hexagonal Ba$_{2}$Mg$_{2}$P$_{2}$O (P6$_{3}$/mmc) by PET-OMat-S (machine-learned potential) -> wavenumber of the lowest-lying optical phonon at the Brillouin zone centre (negative if imaginary) 47.45 cm⁻¹, orientation-averaged phonon thermal conductivity at 300 K 4.053 W/mK, κ$_{ph}$(300 K) perpendicular to the c axis 4.084 W/mK, κ$_{ph}$ ∥ c at 300 K 3.991 W/mK, directionally averaged lattice thermal conductivity at 300 K without isotope scattering 4.090 W/mK
Ba3SrO4 (Cmmm) by r2SCAN meta-GGA -> theoretical E$_{g}$ (direct) 2.44 eV
triclinic Sn$_{5}$GeSi$_{2}$C$_{4}$ (P1) by r2SCAN meta-GGA -> mean atomic volume 18.6 Å³/atom
triclinic Cr$_{4}$(P$_{4}$O$_{13}$)(PO$_{4}$)(P$_{2}$O$_{7}$) (P$\bar{1}$) by r2SCAN+U -> heat of formation -2.40 eV per atom
orthorhombic CaYPtGa (Amm2) by r2SCAN meta-GGA -> mean atomic volume 23.6 Å³/atom
CeCu2Cl6 (R3, #146) by r2SCAN with spin–orbit coupling -> r²SCAN energy gap with spin-orbit interaction 0.45 eV
monoclinic K$_{3}$ScSb$_{2}$S$_{6}$ (C2/m) by HSE06 hybrid DFT -> theoretical E$_{g}$ (direct) 2.09 eV, theoretical band-gap energy (incl. SOC) 2.03 eV, theoretical minimum vertical band gap in the presence of SOC 2.03 eV
orthorhombic MgAlGe (Pnma) by r2SCAN meta-GGA -> shear modulus μ 28.3 GPa, elastic modulus (E) 74.4 GPa, Poisson ratio 0.31, volumetric mass density 3.73 g cm⁻³, hydrostatic bulk modulus 66.6 GPa, A$_{U}$ 0.52
orthorhombic Mn$_{3}$RhPt$_{4}$ (Cmmm) by r2SCAN meta-GGA -> Rh quadrupolar asymmetry parameter η$_{Q}$ 0.69
tetragonal LiTl$_{2}$PdF$_{6}$ (I4/mmm) by r2SCAN shifted to the HSE06 gap -> refractive index extrapolated to infinite wavelength 1.90, ε$_{inf}$ 3.60, refractive index n (λ = 589 nm) 1.98, Δn (long-wavelength limit) 0.049, birefringence at 589 nm 0.063, direct absorption edge (α = 1 μm⁻¹) 2.42 eV
rhombohedral Ge$_{3}$Bi$_{2}$Se$_{6}$ (R3m), at a pressure of 0.5 GPa by vdW-DF -> density of electronic states g(E) within roughly 0.4 eV on either side of the Fermi level 0.194 states/eV per atom
monoclinic Ba$_{2}$CuAg$_{3}$O$_{4}$ (C2/m) by r2SCAN meta-GGA -> mean nearest-neighbour (NN) distance of silver for a coordination number of 2 2.081 Å, mean nearest-neighbour (NN) distance of copper for a coordination number of 2 1.827 Å
Mg2TeO5 (C2/c) by r2SCAN+rVV10 -> K$_{0}$ 144 GPa
hexagonal MgHfSe$_{3}$ (P6$_{3}$22) by r2SCAN meta-GGA -> mean atomic volume 23.2 Å³/atom
orthorhombic Cs$_{2}$SnSb$_{2}$ (Ibam) by r2SCAN meta-GGA -> heat of formation -0.53 eV per atom
PdGa$_{5}$/AlGaAs$_{2}$(001) interface by r2SCAN meta-GGA -> interface energy 0.72 J m-2